Computed values

Mn2PdZn3 (P4/mmm) | r2SCAN | unit-cell volume (Z = 1) 84.78 Å³
perovskite KCoF3 | r2SCAN+U | unit-cell volume (Z = 1) 67.15 Å³ | volume per atom 13.43 Å³
CuIn2AsS2 (I-4m2, no. 119) | PET-OMat-S (machine-learned potential) | unit-cell volume 290.7 Å³ | number of atoms in the cell 12
Sr2RhPtSi2 (P-4m2, no. 115) | vdW-DF3-opt2 | unit-cell volume (Z = 1) 138.9 Å³ | volume per atom 23.15 Å³
PrMg4Pd2 (P42/mnm, no. 136) | r2SCAN | unit-cell volume 295.0 Å³ | number of formula units Z 2
Sr2CN2O (R-3m, no. 166) | MACE-MPA-0 (machine-learned potential) | unit-cell volume (hexagonal axes) 314.3 Å³ | number of formula units Z 3
AgHg2AlS4 (I-42m, no. 121) | r2SCAN+rVV10 | unit-cell volume 371.0 Å³ | number of formula units Z 2
GeSe2 (C2221, no. 20) | PBEsol | unit-cell volume 712.2 Å³ | number of formula units Z 8
MnCo2Ge2 (P-3m1, no. 164) | r2SCAN | unit-cell volume (5 atoms) 66.80 Å³
Ba2SrAu3O6 (C2/m, no. 12) | mBEEF | unit-cell volume 541.5 Å³ | number of atoms in the cell 24
In2GaAlP4 (P-4m2, no. 115) | GFN1-xTB (tight binding) | unit-cell volume 190.7 Å³ | number of formula units Z 1 | volume per atom 23.84 Å³
PdPt5Ge3 (Amm2, no. 38) | HSE06 | unit-cell volume (18 atoms) 274.5 Å³
ZnNiCd2F8 (Immm) | PBEsol | unit-cell volume (Z = 2) 318.1 Å³ | volume per atom 13.25 Å³
KCaO6(O2) (Iba2, no. 45) | r2SCAN | unit-cell volume 670.8 Å³ | number of formula units Z 4
RuRhCo6 (Pmm2, no. 25) | PET-OMat-S (machine-learned potential) | unit-cell volume (8 atoms) 94.31 Å³
Ca7Sn16ReO32 (Cm) | r2SCAN | unit-cell volume (Z = 2) 1698 Å³ | volume per atom 15.16 Å³
SrRhGaO6 (P312, no. 149) | PBEsol | unit-cell volume (9 atoms) 121.4 Å³
BaGa2Te4 (P4/nbm) | r2SCAN+rVV10 | unit-cell volume 485.7 Å³ | number of formula units Z 2 | volume per atom 34.69 Å³
Ta8CoTe (P4/nmm, no. 129) | r2SCAN+rVV10 | unit-cell volume (Z = 2) 364.6 Å³
TiFe2B4 (Immm, no. 71) | MACE-MPA-0 (machine-learned potential) | unit-cell volume (14 atoms) 113.7 Å³
CsTi15AlSn4Bi4 (Amm2, no. 38) | r2SCAN+rVV10 | unit-cell volume 1110 Å³ | number of formula units Z 2 | volume per atom 22.19 Å³
Sn4C9Si3 (P3m1, no. 156) | r2SCAN | unit-cell volume 211.4 Å³ | number of atoms in the cell 16 | volume per atom 13.21 Å³
HfMoTi2O8 (Cmmm, no. 65) | CHGNet 0.3.0 (machine-learned potential) | unit-cell volume 277.1 Å³ | number of atoms in the cell 24
CdHgZn2Te2Se2 (P2) | AM05 | unit-cell volume 227.2 Å³ | number of formula units Z 1 | volume per atom 28.41 Å³